Computed values

Task: estimate the PET-OMat-S (machine-learned potential) result for Mn3BN3 (No. 123).
Answer: unit cell volume (Z = 1) 65.23 Å³

Task: estimate the PBE0 result for AlB2-type HoB2.
Answer: unit cell volume 35.40 Å³ and number of atoms in the cell 3

Task: estimate the DFT (PBE) result for LaIrSn (P-62m).
Answer: unit cell volume 210.2 Å³, number of formula units Z 3 and volume per atom 23.35 Å³

Task: estimate the DFT (PBE) result for PbS2 (I4/mcm).
Answer: unit cell volume (Z = 4) 290.4 Å³

Q: What does r2SCAN meta-GGA give for KGaS2 (C2)?
A: The unit cell volume (Z = 4) is 490.4 Å³ and the volume per atom is 30.65 Å³.

Task: estimate the DFT (PBE) result for InGaO3 (Cm).
Answer: unit cell volume 250.7 Å³ and number of formula units Z 4

Q: What does revTPSS give for Mo2GaC MAX phase?
A: The unit cell volume (8 atoms) is 104.5 Å³.

Q: What does BEEF-vdW give for the cesium bismuth vanadium oxide Cs3BiV2O8 (No. 164)?
A: The unit cell volume is 292.3 Å³ and the number of formula units Z is 1.